Simulation summary

crystal & symmetry & theory & remark & result \\
\hline
CaCuAs & #194 & DFT-r2SCAN & without LO-TO splitting & maximum zone-center phonon frequency (no LO-TO splitting) 249 1/cm \\
Sr₄Al₆MoO₁₆ & #119 & DFT-r2SCAN & has imaginary modes; without LO-TO splitting & maximum zone-center phonon frequency (no LO-TO splitting) 984 1/cm \\
La4RhIn12 & Im-3m & DFT-r2SCAN & - & average Bader volume of La 24.1 Å³; average Bader volume of Rh 22.8 Å³; average Bader volume of In 26.6 Å³ \\
NiGa₂ & #123 & MACE-MPA-0 (machine-learned potential) & - & bulk modulus B 95 GPa \\